{"compound": "tetragonal BaRh₂Sn₂", "space_group": "No. 129", "method": "r2SCAN", "Sn 5p electron count per atom (filled states)": 2.8, "occupied Sn 5p band centre relative to EF [eV]": -2.91}
{"compound": "monoclinic InO₃Rb₃", "space_group": "No. 12", "method": "r2SCAN", "Rb 4p electron count per atom (filled states)": 5.9, "VBM-referenced center of mass of the occupied Rb 4p partial DOS [eV]": -10.04, "In 5s electron count per atom (filled states)": 0.7, "VBM-referenced center of mass of the occupied In 5s partial DOS [eV]": -4.21, "In 5p electron count per atom (filled states)": 0.8, "VBM-referenced center of mass of the occupied In 5p partial DOS [eV]": -1.70}
{"compound": "CsMnF4", "space_group": "P4/n", "method": "r2SCAN+U", "Cs 5p electron count per atom (filled states)": 6.0, "VBM-referenced center of mass of the occupied Cs 5p partial DOS [eV]": -6.33, "Mn 3d electron count per atom (filled states)": 4.8, "VBM-referenced center of mass of the occupied Mn 3d partial DOS [eV]": -3.59, "F 2p electron count per atom (filled states)": 5.7, "VBM-referenced center of mass of the occupied F 2p partial DOS [eV]": -3.60}
{"compound": "orthorhombic Au₃Ca₈Pt₂", "space_group": "No. 65", "method": "r2SCAN", "Pt 5d electron count per atom (filled states)": 9.6, "occupied Pt 5d band centre relative to EF [eV]": -3.11, "Au 5d electron count per atom (filled states)": 9.8, "occupied Au 5d band centre relative to EF [eV]": -4.97}
{"compound": "tetragonal FeIn₄Rh₅", "space_group": "No. 123", "method": "r2SCAN", "In 5p electron count per atom (filled states)": 2.0, "occupied In 5p band centre relative to EF [eV]": -4.20}
{"compound": "orthorhombic InCm₂SbO₇", "space_group": "No. 74", "method": "r2SCAN", "In 5s electron count per atom (filled states)": 0.5, "VBM-referenced center of mass of the occupied In 5s partial DOS [eV]": -5.37, "In 5p electron count per atom (filled states)": 0.7, "VBM-referenced center of mass of the occupied In 5p partial DOS [eV]": -3.81, "occupation number n_6d per Cm atom": 1.1, "occupied Cm 6d band center relative to the VBM [eV]": -3.48}
{"compound": "cubic GaLiRh₂", "space_group": "No. 225", "method": "r2SCAN", "Rh 4d electron count per atom (filled states)": 8.5, "occupied Rh 4d band centre relative to EF [eV]": -1.90, "Ga 4s electron count per atom (filled states)": 1.1, "occupied Ga 4s band centre relative to EF [eV]": -6.88, "Ga 4p electron count per atom (filled states)": 2.1, "occupied Ga 4p band centre relative to EF [eV]": -3.15}
{"compound": "tetragonal Ag₂OSr₄", "space_group": "No. 139", "method": "r2SCAN", "Ag 4d electron count per atom (filled states)": 9.9, "occupied Ag 4d band centre relative to EF [eV]": -5.09, "O 2p electron count per atom (filled states)": 5.4, "occupied O 2p band centre relative to EF [eV]": -4.13}
{"compound": "triclinic C₂₁H₁₆N₂", "space_group": "No. 2", "method": "r2SCAN+rVV10", "C 2p electron count per atom (filled states)": 2.8, "VBM-referenced center of mass of the occupied C 2p partial DOS [eV]": -5.10, "H 1s electron count per atom (filled states)": 0.7, "VBM-referenced center of mass of the occupied H 1s partial DOS [eV]": -6.15, "N 2p electron count per atom (filled states)": 3.7, "VBM-referenced center of mass of the occupied N 2p partial DOS [eV]": -4.61}
{"compound": "rhombohedral Np₃PaRb₄Te₈", "space_group": "No. 166", "method": "r2SCAN+rVV10", "Np 5f electron count per atom (filled states)": 4.2, "occupied Np 5f band centre relative to EF [eV]": -1.55, "Te 5s electron count per atom (filled states)": 1.7, "occupied Te 5s band centre relative to EF [eV]": -11.49, "Te 5p electron count per atom (filled states)": 4.7, "occupied Te 5p band centre relative to EF [eV]": -3.16}
{"compound": "rhombohedral F₇NaTl₂", "space_group": "No. 166", "method": "r2SCAN", "Tl 6s electron count per atom (filled states)": 0.6, "VBM-referenced center of mass of the occupied Tl 6s partial DOS [eV]": -4.52, "Tl 6p electron count per atom (filled states)": 0.5, "VBM-referenced center of mass of the occupied Tl 6p partial DOS [eV]": -2.46, "F 2p electron count per atom (filled states)": 5.6, "VBM-referenced center of mass of the occupied F 2p partial DOS [eV]": -1.33}
{"compound": "monoclinic F₄SbTl", "space_group": "No. 14", "method": "r2SCAN", "Sb 5p electron count per atom (filled states)": 1.2, "VBM-referenced center of mass of the occupied Sb 5p partial DOS [eV]": -3.91, "F 2p electron count per atom (filled states)": 5.6, "VBM-referenced center of mass of the occupied F 2p partial DOS [eV]": -3.49}
{"compound": "Ti4TaBi2", "space_group": "I4/mcm", "method": "r2SCAN", "Ti 3d electron count per atom (filled states)": 2.9, "occupied Ti 3d band centre relative to EF [eV]": -1.30, "Ta 5d electron count per atom (filled states)": 4.2, "occupied Ta 5d band centre relative to EF [eV]": -1.85, "Bi 6s electron count per atom (filled states)": 1.7, "occupied Bi 6s band centre relative to EF [eV]": -11.05}
{"compound": "trigonal I₆KPaTl", "space_group": "No. 163", "method": "r2SCAN+rVV10", "K 3p electron count per atom (filled states)": 6.0, "VBM-referenced center of mass of the occupied K 3p partial DOS [eV]": -14.02, "Tl 6s electron count per atom (filled states)": 2.0, "VBM-referenced center of mass of the occupied Tl 6s partial DOS [eV]": -5.06, "Tl 6p electron count per atom (filled states)": 0.9, "Pa 6d electron count per atom (filled states)": 2.4}
{"compound": "tetragonal Ga₅MnZr", "space_group": "No. 123", "method": "r2SCAN", "Zr 4d electron count per atom (filled states)": 3.3, "occupied Zr 4d band centre relative to EF [eV]": -2.68, "Mn 3d electron count per atom (filled states)": 5.9, "occupied Mn 3d band centre relative to EF [eV]": -2.07, "Ga 4s electron count per atom (filled states)": 1.1, "occupied Ga 4s band centre relative to EF [eV]": -6.68}
{"compound": "monoclinic CuIn₃Zr₂", "space_group": "No. 8", "method": "r2SCAN", "In 5p electron count per atom (filled states)": 2.3, "occupied In 5p band centre relative to EF [eV]": -3.17}
{"compound": "α-dysprosium disilicate", "method": "r2SCAN", "Dy 5d electron count per atom (filled states)": 1.1, "VBM-referenced center of mass of the occupied Dy 5d partial DOS [eV]": -3.20, "Si 3p electron count per atom (filled states)": 0.9, "VBM-referenced center of mass of the occupied Si 3p partial DOS [eV]": -4.32, "O 2p electron count per atom (filled states)": 5.0, "VBM-referenced center of mass of the occupied O 2p partial DOS [eV]": -2.68}
{"compound": "Ca2NiIrSn4", "space_group": "Amm2", "method": "r2SCAN", "Sn 5p electron count per atom (filled states)": 3.0, "occupied Sn 5p band centre relative to EF [eV]": -3.27}
{"compound": "Zr5Al3", "space_group": "P63/mcm", "method": "r2SCAN", "Zr 4d electron count per atom (filled states)": 3.1, "occupied Zr 4d band centre relative to EF [eV]": -1.23, "Al 3p electron count per atom (filled states)": 2.4, "occupied Al 3p band centre relative to EF [eV]": -1.72}
{"compound": "tetragonal B₄HoNi", "space_group": "No. 139", "method": "r2SCAN", "Ho 5d electron count per atom (filled states)": 1.9, "occupied Ho 5d band centre relative to EF [eV]": -4.15, "Ni 3d electron count per atom (filled states)": 8.7, "occupied Ni 3d band centre relative to EF [eV]": -2.81, "B 2p electron count per atom (filled states)": 2.6, "occupied B 2p band centre relative to EF [eV]": -5.01}
{"compound": "orthorhombic Br₂I₂K₂Pd", "space_group": "No. 25", "method": "r2SCAN+rVV10", "Br 4p electron count per atom (filled states)": 5.5, "VBM-referenced center of mass of the occupied Br 4p partial DOS [eV]": -2.30}
{"compound": "orthorhombic PdSc₂Si", "space_group": "No. 38", "method": "r2SCAN", "Sc 3d electron count per atom (filled states)": 1.8, "occupied Sc 3d band centre relative to EF [eV]": -2.02, "Pd 4d electron count per atom (filled states)": 9.2, "occupied Pd 4d band centre relative to EF [eV]": -3.80, "Si 3p electron count per atom (filled states)": 3.4, "occupied Si 3p band centre relative to EF [eV]": -2.65}
{"compound": "cubic Au₃Bi₄Y₃", "space_group": "No. 220", "method": "r2SCAN+rVV10", "Bi 6p electron count per atom (filled states)": 3.7, "VBM-referenced center of mass of the occupied Bi 6p partial DOS [eV]": -2.65}
{"compound": "monoclinic Co₂Ir", "space_group": "No. 8", "method": "r2SCAN", "Co 3d electron count per atom (filled states)": 7.7, "occupied Co 3d band centre relative to EF [eV]": -2.69, "Ir 5d electron count per atom (filled states)": 8.0, "occupied Ir 5d band centre relative to EF [eV]": -3.66}
{"compound": "rhombohedral ILa₄Rh₂", "space_group": "No. 166", "method": "r2SCAN+rVV10", "La 5d electron count per atom (filled states)": 2.0, "occupied La 5d band centre relative to EF [eV]": -2.12, "La 4f electron count per atom (filled states)": 0.2, "occupied La 4f band centre relative to EF [eV]": -2.44, "Rh 4d electron count per atom (filled states)": 8.3, "occupied Rh 4d band centre relative to EF [eV]": -2.94}
{"compound": "hexagonal AlNiPdZr", "space_group": "No. 186", "method": "r2SCAN", "Zr 4d electron count per atom (filled states)": 2.9, "occupied Zr 4d band centre relative to EF [eV]": -2.36, "Ni 3d electron count per atom (filled states)": 8.8, "occupied Ni 3d band centre relative to EF [eV]": -1.93, "Pd 4d electron count per atom (filled states)": 9.2, "occupied Pd 4d band centre relative to EF [eV]": -3.99}
{"compound": "monoclinic O₃PtSe", "space_group": "No. 12", "method": "r2SCAN+rVV10", "Pt 5d electron count per atom (filled states)": 8.3, "VBM-referenced center of mass of the occupied Pt 5d partial DOS [eV]": -2.14, "Se 4p electron count per atom (filled states)": 2.1, "VBM-referenced center of mass of the occupied Se 4p partial DOS [eV]": -6.62, "O 2p electron count per atom (filled states)": 4.7, "VBM-referenced center of mass of the occupied O 2p partial DOS [eV]": -5.23}
{"compound": "triclinic C₁₂H₁₅ClN₂OS", "space_group": "No. 2", "method": "r2SCAN+rVV10", "C 2p electron count per atom (filled states)": 2.8, "VBM-referenced center of mass of the occupied C 2p partial DOS [eV]": -5.38, "H 1s electron count per atom (filled states)": 0.7, "VBM-referenced center of mass of the occupied H 1s partial DOS [eV]": -5.69, "O 2p electron count per atom (filled states)": 4.7, "VBM-referenced center of mass of the occupied O 2p partial DOS [eV]": -3.98}
{"compound": "CeCoC2", "space_group": "Cc", "method": "r2SCAN", "Ce 5d electron count per atom (filled states)": 2.1, "occupied Ce 5d band centre relative to EF [eV]": -3.80, "Ce 4f electron count per atom (filled states)": 1.1, "occupied Ce 4f band centre relative to EF [eV]": -0.64, "Co 3d electron count per atom (filled states)": 7.8, "occupied Co 3d band centre relative to EF [eV]": -1.99}
{"compound": "K3La2BiTe6", "space_group": "C2/m", "method": "r2SCAN+rVV10", "K 3p electron count per atom (filled states)": 6.0, "VBM-referenced center of mass of the occupied K 3p partial DOS [eV]": -13.32, "La 5d electron count per atom (filled states)": 1.8, "La 4f electron count per atom (filled states)": 0.2, "VBM-referenced center of mass of the occupied La 4f partial DOS [eV]": -0.53, "Bi 6s electron count per atom (filled states)": 2.0}
{"compound": "tetragonal ordered In₀.₇₅Ga₀.₂₅Te", "space_group": "No. 121", "method": "r2SCAN+rVV10", "In 5s electron count per atom (filled states)": 1.6, "occupied In 5s band centre relative to EF [eV]": -4.52, "In 5p electron count per atom (filled states)": 1.3, "Ga 4s electron count per atom (filled states)": 1.2, "occupied Ga 4s band centre relative to EF [eV]": -7.42, "Ga 4p electron count per atom (filled states)": 1.9}
{"compound": "tetragonal NiPt₁₄V", "space_group": "No. 123", "method": "r2SCAN", "V 3d electron count per atom (filled states)": 3.7, "occupied V 3d band centre relative to EF [eV]": -2.46, "Ni 3d electron count per atom (filled states)": 8.7, "occupied Ni 3d band centre relative to EF [eV]": -2.10, "Pt 5d electron count per atom (filled states)": 8.9, "occupied Pt 5d band centre relative to EF [eV]": -3.54}